First-principles data

Crystal  Symmetry  Functional  Remark  ΔHf [eV per atom]  measured
Ta3Cr2Ru  P4/mmm  r²SCAN  -  -0.17  -
monoclinic HfCrSe₄  P2/m  r2SCAN+rVV10  -  -1.06  -
hexagonal Bi₂CuSr₂Li  P6̄m2  PBEsol  -  -0.68  -
orthorhombic Ni₂CoW  Pmmn  r²SCAN  -  -0.01  -
Y3Co4Ni2  P-6m2  r²SCAN  -  -0.16  -
rhombohedral GaInIrSr  R3m  r²SCAN  -  -0.52  -
tetragonal Ti₂AuAs₃  P4̄m2  rSCAN  -  -0.57  -
Mn2Ga9  P21/c  r²SCAN  -  -0.02  -
RbVCl5  Imm2  r2SCAN+U+rVV10  -  -1.46  -
orthorhombic Sn₂Cu₂InAg₃  Amm2  LDA  -  0.11  -
beta-SrCN₂  -  PET-OMat-S (machine-learned potential)  -  -0.95  SrCN2 (phase not stated): formation enthalpy -72.5 kcal/mol (298 K)
tetragonal V₂YLaO₈  I4̄m2  revTPSS  doubtful: it includes the strain energy of another functional's geometry  -2.94  -
orthorhombic AgPt₅  Cmmm  r²SCAN  -  0.01  -
orthorhombic TlAgTe  Cmcm  r²SCAN  -  -0.25  TlAgTe (Pnma): formation enthalpy -62.8 kJ/mol (298 K, EMF)
orthorhombic VTi₂HfO₈  C222  SCAN  doubtful: it includes the strain energy of another functional's geometry  -3.30  -
rhombohedral In₂Cu₉Mg  R3̄m  r²SCAN  -  -0.01  -
TiFeNiGa  F-43m  mBEEF  not the ground state  -0.53  -
tetragonal Cu₃AgBa₄S₄F₄  P4/nmm  HSE06  -  -2.22  -
monoclinic InMnTlI₄  P2₁/m  r2SCAN+U+rVV10  -  -0.68  -
tetragonal Ni₁₂Ca  I4/mmm  r²SCAN  -  0.01  -
NiH2P2O6·6H2O  P21/c  r2SCAN+U+rVV10  -  -1.35  -
Cs2MgGeTe4  I-42m  r2SCAN+rVV10  -  -0.88  -
tetragonal Al₄Ga₂AuLa  P4/mmm  r²SCAN  -  -0.54  -
triclinic SnAg₂AsSe₄  P1  MS1  doubtful: it includes the strain energy of another functional's geometry  -0.12  -